La9Ru4In5 (I4/mmm)
functional: DFT-r2SCAN
remark: has imaginary modes
most imaginary phonon frequency: -18 cm-1
highest phonon frequency: 180 cm-1

Ca3SiO (Pm-3m)
functional: DFT-r2SCAN
remark: has imaginary modes
most imaginary phonon frequency: -38 cm-1